First-principles data

Compound, Symmetry, Theory, Result
B1 P1, P63/mmc, rev-vdW-DF2, unit cell volume 63.73 Å³; number of atoms in the cell 4
γ′-Pt3Al, -, PBE, cell volume (Z = 1) 60.20 Å³; volume per atom 15.05 Å³
Mo2 Sc1 W1, Imm2, r²SCAN, unit cell volume (Z = 2) 133.3 Å³
In1 Lu1 O8 Ta2, Cm, r²SCAN, unit cell volume 347.7 Å³; number of atoms in the cell 24
S1 Se1 Ta2 Te2, P3m1, PBE+D3(BJ), cell volume 135.0 Å³; number of atoms in the cell 6
V7Cu, I4/mmm, OFR2, unit-cell volume (Z = 2) 206.4 Å³; volume per atom 12.90 Å³
Ga14 O20 S1, P-1, HSE06, unit-cell volume 760.2 Å³; number of formula units Z 2
Ag1 Ca9, Cmcm, PBE, volume of the unit cell 1562 Å³; number of formula units Z 4; volume per atom 39.05 Å³
Mg1 Sn5, R32, HISS, "conventional cell volume (hexagonal axes, Z = 3) 465.0 Å³; volume per atom 25.83 Å³"
Mg1 Pb6 S7, C2/m, HSE06, unit-cell volume 716.9 Å³; number of atoms in the cell 28; volume per atom 25.60 Å³
Cd2 Mn2 Se1 Te3, P3m1, MACE-MPA-0 (machine-learned potential), cell volume (8 atoms) 266.3 Å³
Hf1 S8 Sn2 Zr1, P2/m, HSE06+D3, volume of the unit cell 280.8 Å³; number of formula units Z 1; volume per atom 23.40 Å³
sigma-phase Ta2Al, -, HSEsol, cell volume 500.1 Å³; number of formula units Z 10; volume per atom 16.67 Å³
matlockite-type SrBrF, -, r²SCAN, unit cell volume 131.8 Å³; number of atoms in the cell 6
Sn4GeS4Se6, Cm, rVV10, conventional cell volume 752.5 Å³; number of formula units Z 2
LuAg2, I4/mmm, RPBE, unit cell volume (6 atoms) 129.1 Å³; volume per atom 21.51 Å³